Nb$_5$N$_4$ [No. 166] by DFT (r2SCAN) -> conventional cell volume (hexagonal axes) 316.7 Å³, number of formula units Z 3, volume per atom 11.73 Å³
K$_4$SiGeSb$_4$ [No. 23] by AM05 -> unit cell volume (20 atoms) 735.8 Å³
zinc-blende ZnS [F-43m] by DFT-LDA -> cell volume 149.4 Å³, number of formula units Z 4
spinel CdGa2O4 [Fd-3m] by GFN1-xTB (tight binding) -> volume of the unit cell (56 atoms) 688.3 Å³, volume per atom 12.29 Å³
Pd$_2$In$_3$ [No. 164] by DFT (r2SCAN) -> conventional cell volume 100.2 Å³, number of atoms in the cell 5
α-MgH$_2$ [No. 136] by rev-vdW-DF2 -> cell volume V (Z = 2) 61.08 Å³
Zn$_3$S$_2$Se [No. 146] by DFT (PBEsol) -> conventional cell volume (hexagonal axes, 36 atoms) 729.5 Å³, volume per atom 20.26 Å³
rutile HfO2 [P42/mnm] by AM05 -> conventional cell volume (Z = 2) 74.38 Å³
Mg$_3$InO [No. 221] by r2SCAN+D3(BJ) -> unit-cell volume (5 atoms) 80.33 Å³
HfVO$_4$ [No. 26] by MACE-MPA-0 (machine-learned potential) -> unit cell volume 226.7 Å³, number of formula units Z 2
LaBi2O4I [P4/mmm] by DFT (PBEsol) -> cell volume V 152.3 Å³, number of atoms in the cell 8
Pd6Ga8Al [R-3] by DFT (r2SCAN) -> volume of the conventional unit cell (hexagonal axes, Z = 3) 725.2 Å³
LaH3 [Fm-3m] by DFT (r2SCAN) -> cell volume 172.3 Å³, number of atoms in the cell 16, volume per atom 10.77 Å³
BaIn(BO$_3$)F$_2$ [No. 176] by DFT (r2SCAN) -> cell volume V 213.1 Å³, number of atoms in the cell 16, volume per atom 13.32 Å³
Zr$_5$ReOs$_4$ [No. 166] by DFT (PBEsol) -> volume of the unit cell (hexagonal axes) 514.8 Å³, number of formula units Z 3
HfZr2Ag [Cmmm] by DFT (PBEsol) -> cell volume V (Z = 2) 165.1 Å³
HgZnSe$_2$ [No. 160] by r2SCAN+rVV10 -> conventional cell volume (hexagonal axes) 306.5 Å³, number of formula units Z 3, volume per atom 25.54 Å³
Cs2TaOI5 [I4mm] by hybrid DFT (HSE06) -> unit cell volume 803.5 Å³, number of atoms in the cell 18
ZrTa$_3$C$_4$ [No. 221] by hybrid DFT (HSE06) -> cell volume V (Z = 1) 91.21 Å³
Ba$_3$PdO$_4$ [No. 139] by MACE-MPA-0 (machine-learned potential) -> cell volume V (Z = 2) 305.3 Å³
In$_5$Se$_2$S$_4$ [No. 166] by DFT (r2SCAN) -> unit-cell volume (hexagonal axes, 33 atoms) 798.6 Å³
SrMoSe4 [I41/a] by DFT (r2SCAN) -> unit-cell volume (Z = 4) 721.7 Å³, volume per atom 30.07 Å³
Ga$_3$AlPAs$_3$ [No. 25] by DFT (r2SCAN) -> cell volume 177.2 Å³, number of formula units Z 1
AgAuCl$_2$ [No. 12] by optB86b-vdW -> unit cell volume 193.4 Å³, number of atoms in the cell 8